We ran r2SCAN + SOC on hole carriers in ordered Ga₀.₇₅Al₀.₂₅N [#6] and found that its peak thermoelectric power factor per relaxation time at 300 K for a thermopower magnitude of 100 μV/K or more is 13 ×10¹⁰ W/(m K² s).
We ran r2SCAN on a (010)-oriented surface of WO₃ (tungsten trioxide) [#60] (terminated by O over WO, from the bulk band edges) and found that its valence band maximum below the vacuum level is 8.32 eV.
When CsCo₂F₆ [#141] is calculated with r2SCAN+U, the ρ_calc is 4.39 g/cm³.
When K2SeCl8 [C2/m] is calculated with r2SCAN+rVV10, the E_hull is 61 meV per atom, the cohesive energy of the solid is 2.46 eV/atom and the ρ_calc is 2.32 g/cm³.
We ran r2SCAN on Rh₂HfAl [#139] and found that its DOS at the Fermi level is 0.27 per eV per atom.
We ran r2SCAN+U on CoV₃O₈ [#45] and found that its closest V–O contact distance is 1.63 Å and its closest Co–O contact distance is 2.00 Å.
When Mg₃Sb₂(0001) covered by Pd₇Se₂(001) is calculated with r2SCAN+rVV10 (remark: this method failed a lab check: work of separation), the work of separation W_sep is 2.37 J m-2.
We ran r2SCAN+rVV10 shifted to the HSE06 gap on Tl₂Pa₂Se₅ [#64] and found that its calculated absorption onset relative to the band gap is 0.00 eV, its energy at which direct absorption first reaches 10 per micrometre is 1.62 eV, its direct optical absorption coefficient α at λ = 589 nm is 7.2 per μm and its theoretical maximum power conversion efficiency of a 0.5 μm thick solar cell from direct absorption is 32.5 %.
When CoNi₃ [#194] is calculated with r2SCAN, the Co 3d contribution to N(E_F) in states per eV per Co atom is 1.23 and the Ni 3d contribution to N(E_F) in states per eV per Ni atom is 1.18.
When CuSiON [#64] is calculated with HSE06, the volume per atom is 12.1 Å³/atom.
When Rb₂KCdH₅ [#140] is calculated with r2SCAN, the mean Bader charge on rubidium atoms is 0.78 e, the mean Bader charge on potassium atoms is 0.84 e, the mean Bader charge on cadmium atoms is 0.49 e and the mean Bader charge on hydrogen atoms is -0.58 e.
We ran PET-OMat-S (machine-learned potential) on a Sn-on-Sb substitution (site 1 of 3) in In₂Al₂PSb₃ [#6] (1 out of 12) and found that its energy of substitution is 0.65 eV.
When Ag₂InSe₂S [#9] is calculated with r2SCAN+rVV10, the elastic modulus c44 is 4.3 GPa, the elastic modulus c55 is 8.7 GPa, the elastic modulus c66 is 11.1 GPa, the elastic modulus c15 is 7.0 GPa, the elastic modulus c25 is -4.3 GPa and the elastic modulus c35 is 0.5 GPa.
We ran SevenNet-0 (machine-learned potential) on SrAlGeH [#156] (+1% biaxial strain parallel to (101̄0)) and found that its volume per atom is 20.1 Å³/atom.
We ran r2SCAN+rVV10 with HSE06 band edges on interstitial Se in SbAs3Se6 [P21/m] and found that its E_ZPL (hole capture, initial charge -2) is 0.48 eV, its relaxation energy E_rel (hole capture, initial charge -2) is 0.27 eV, its mean energy of the phonons coupled to hole capture by a centre of charge -2 is 14 meV, its Huang–Rhys factor S (lower bound, hole capture, q = -2) is 19.5 and its classical NMP hole-capture barrier (initial charge state -2) is 0.04 eV.
When monolayer WSe2 on Pt(111) is calculated with r2SCAN+rVV10, the unrelaxed W_sep is 0.931 J m-2, the height of the monolayer above the substrate surface is 2.63 Å, the WF of the contact is 5.86 eV and the vacuum level change (sheet-covered minus bare surface) is -1.20 eV.
We ran r2SCAN on Hf₂Ir₃Si [#166] and found that its hafnium 5d occupation number per atom is 3.0, its centroid of the occupied Hf 5d PDOS (E_F = 0) is -3.14 eV, its iridium 5d occupation number per atom is 8.0, its centroid of the occupied Ir 5d PDOS (E_F = 0) is -3.64 eV, its silicon 3p occupation number per atom is 2.8 and its centroid of the occupied Si 3p PDOS (E_F = 0) is -5.04 eV.
When a C-on-N substitution in sinoite (disilicon dinitride oxide) is calculated with r2SCAN with HSE06 band edges, the 300 K emission peak width (FWHM) for capture of a CBM electron by the 0 charge state is 0.74 eV.
When WTa₂VC₃ [#160] is calculated with r2SCAN+D3(BJ), the volume per atom is 11.3 Å³/atom.
We ran HSE06 on NbPd₂Pt [#123] and found that its calculated band gap E_g is 0.00 eV.
We ran r2SCAN on Ca₃Mg₇Cu₂ [#166] and found that its principal component of the electric field gradient at the copper site is -0.69 ×10²¹ V/m², its asymmetry parameter of the electric field gradient at Cu is 0.00, its magnitude of the Cu quadrupole coupling constant is 3.65 MHz and its highest ν_NQR(Cu) is 1.83 MHz.
When InAl3AsP3 [Amm2] is calculated with PET-OMat-S (machine-learned potential), the lowest zone-center optical phonon frequency (negative if imaginary) is 52.55 cm⁻¹.
When La₂Cu₂AlGa₅ [#38] (+2.4% [001] uniaxial strain) is calculated with HSE06, the calculated band gap E_g is 0.00 eV.
We ran HSE06 on Cu₂Ti₃Nb₂O₁₂ [#2] and found that its calculated E_g (direct) is 2.05 eV, its calculated energy gap including spin-orbit interaction is 1.99 eV, its ρ_calc is 4.62 g/cm³ and its formation energy with respect to competing phases is 49 meV per atom.